SevenNet-l3i5 (machine-learned potential) predicts that Li2CaOSe (P4/mmm) has a lowest ω_opt(Γ) (< 0 if imaginary) of -39.60 1/cm.
r²SCAN+rVV10 predicts that Rb2GeBr2Cl4 (I4/mmm) has an electron effective mass m* of 0.46 m_0.
r2SCAN meta-GGA predicts that Mg8AuSn2 (Immm) has a hyperbolic spectral bandwidth Δ(ħω) of 0.00 eV and a mean imaginary part of the interband dielectric function from 800 to 2500 nm of 37.
r²SCAN+rVV10 gives Tc(SO4)2 (C2/c) an unsigned quadrupole coupling constant (QCC) of S of 8.89 MHz and a highest S NQR frequency of 4.46 MHz.